LaY2Pd (space group Pnma) by r2SCAN meta-GGA => states at the Fermi level per eV per atom of its element (La 5d) 0.84, states at the Fermi level per eV per atom of its element (La 4f) 0.083, states at the Fermi level per eV per atom of its element (Y 4d) 0.71, states at the Fermi level per eV per atom of its element (Pd 4d) 0.079